First-principles data

With Ziman's formula (on r²SCAN's electron-phonon coupling, with PBEsol's spin-orbit correction), we obtain for PtSb2Zr6 (P-62m, hexagonal) a (1/ρ)(dρ/dT) of the phonon-limited resistivity at 300 K in r2SCAN with any SOC correction of 0.356 % per K.